At the r²SCAN level, LaAgIn2 (I4/mmm) shows a width of hyperbolic range of 0.00 eV and a mean interband ε2 from 800 to 2500 nm of 49.

According to r²SCAN, Ni2RhTe4 (Imma) has a width of hyperbolic range of 0.00 eV and a mean interband ε2 from 800 to 2500 nm of 35.